[PBEsol] MgFe2B2 (space group I4/mmm): unit cell volume = 97.69 Å³, number of atoms in the cell = 10, volume per atom = 9.769 Å³
[PET-OMat-S (machine-learned potential)] Mo2InC (space group P63/mmc): unit cell volume = 118.1 Å³, number of formula units Z = 2, volume per atom = 14.76 Å³
[r2SCAN] HfTi2Rh3Ni2B (space group Amm2): unit cell volume (Z = 2) = 236.7 Å³
[rev-vdW-DF2] YGeS (space group P4/nmm): unit cell volume (Z = 2) = 125.8 Å³, volume per atom = 20.96 Å³
[SG4] Rb2HfCl6 (space group R-3): unit cell volume (hexagonal axes, Z = 3) = 803.5 Å³
[PBEsol] Eu2CuAu3Sn4 (space group C222): unit cell volume = 465.0 Å³, number of atoms in the cell = 20
[r2SCAN] TaNbW2Mo8 (space group P-1): unit cell volume = 192.3 Å³, number of atoms in the cell = 12, volume per atom = 16.03 Å³
[r2SCAN+rVV10] Na2Ca9Sn3O4 (space group Cmmm): unit cell volume = 768.2 Å³, number of atoms in the cell = 36
[PBE+U] K2VF6 (space group Cmcm): unit cell volume (Z = 4) = 559.1 Å³
[BEEF-vdW] tetragonal Fe2B (space group I4/mcm): unit cell volume (Z = 4) = 109.9 Å³
[rev-vdW-DF2] InTi2C (space group R3m): unit cell volume (hexagonal axes) = 179.4 Å³, number of formula units Z = 3
[revPBE] BiNiO3 (space group R3c): unit cell volume (hexagonal axes) = 358.1 Å³, number of atoms in the cell = 30